Simulation summary

compound & symmetry & method & result \\
\hline
ZrOSe & P213, no. 198 & DFT-r2SCAN & Froehlich coupling parameter of the electron polaron 1.09; E_b (electron polaron) 56 meV; electron-polaron mass m_pol 1.1 m0; Fröhlich polaron coupling constant for holes 1.04; hole-polaron binding energy E_b 53 meV; hole-polaron mass m_pol 1.2 m0 \\
Sr6N2Te3 & R-3c, no. 167 & r2SCAN+rVV10 and r2SCAN & Froehlich coupling parameter of the electron polaron 1.11; E_b (electron polaron) 36 meV; electron-polaron mass m_pol 0.32 m0; Fröhlich polaron coupling constant for holes 1.84; hole-polaron binding energy E_b 59 meV; hole-polaron mass m_pol 0.98 m0 \\
CaMg5Sb4 & P-3m1 & r2SCAN+rVV10 and r2SCAN & Froehlich coupling parameter of the electron polaron 0.731; E_b (electron polaron) 19 meV; electron-polaron mass m_pol 0.37 m0; Fröhlich polaron coupling constant for holes 0.692; hole-polaron binding energy E_b 18 meV; hole-polaron mass m_pol 0.29 m0 \\
ScAlTeO6 & P-31c & DFT-r2SCAN & Froehlich coupling parameter of the electron polaron 2.76; E_b (electron polaron) 233 meV; electron-polaron mass m_pol 2.2 m0; mean polar LO phonon energy 81 meV \\
Th3N4 (trithorium tetranitride) & R-3m, no. 166 & DFT-r2SCAN & Froehlich coupling parameter of the electron polaron 1.64; E_b (electron polaron) 109 meV; electron-polaron mass m_pol 1.4 m0; Fröhlich polaron coupling constant for holes 1.88; hole-polaron binding energy E_b 124 meV; hole-polaron mass m_pol 1.8 m0 \\
CdZn2Te3 & Cc, no. 9 & r2SCAN+rVV10 and r2SCAN & Froehlich coupling parameter of the electron polaron 0.261; E_b (electron polaron) 6.1 meV; electron-polaron mass m_pol 0.11 m0; Fröhlich polaron coupling constant for holes 0.567; hole-polaron binding energy E_b 13 meV \\
Ba2MgSbAs & Cmc21, no. 36 & r2SCAN+rVV10 and r2SCAN & Froehlich coupling parameter of the electron polaron 1.01; E_b (electron polaron) 20 meV; electron-polaron mass m_pol 0.46 m0; Fröhlich polaron coupling constant for holes 1.04; hole-polaron binding energy E_b 21 meV; hole-polaron mass m_pol 0.51 m0 \\
SrHfN2 & P4/nmm & DFT-r2SCAN & Froehlich coupling parameter of the electron polaron 1.46; E_b (electron polaron) 74 meV; electron-polaron mass m_pol 0.56 m0; Fröhlich polaron coupling constant for holes 2.03; hole-polaron binding energy E_b 104 meV; hole-polaron mass m_pol 1.3 m0 \\
Rb2Pt(CN)4 & Imma & DFT-r2SCAN & Froehlich coupling parameter of the electron polaron 4.91; E_b (electron polaron) 87 meV; mean polar LO phonon energy 17 meV \\
RbLiZn2O3 & P42/mnm, no. 136 & DFT-r2SCAN & Froehlich coupling parameter of the electron polaron 1.73; E_b (electron polaron) 93 meV; electron-polaron mass m_pol 0.47 m0; Fröhlich polaron coupling constant for holes 5.04; hole-polaron binding energy E_b 285 meV; mean polar LO phonon energy 53 meV \\
Cs2Al2As2O7 & Imm2, no. 44 & DFT-r2SCAN & Froehlich coupling parameter of the electron polaron 4.80; E_b (electron polaron) 173 meV; Fröhlich polaron coupling constant for holes 11.8; mean polar LO phonon energy 34 meV \\
Mg6HfO8 & Fm-3m, no. 225 & DFT-r2SCAN & Froehlich coupling parameter of the electron polaron 1.86; E_b (electron polaron) 154 meV; electron-polaron mass m_pol 0.54 m0; mean polar LO phonon energy 81 meV \\